Computed values

Within r²SCAN+U, rhombohedral Ni₂MnTi₃(PO₄)₆ (space group No. 146) is found to have a K_0 of 134 GPa.
tetragonal Ag₂MgTiSe₄ (space group No. 82) was studied in r²SCAN+rVV10, where its K_0 equals 54 GPa.
Pb2LuAl3O8 (space group Pn-3m) was studied in DFT-r2SCAN, where its K_0 equals 110 GPa.
triclinic LaNiO₂(O₂) (space group No. 2) was studied in r²SCAN+U, where its K_0 equals 111 GPa.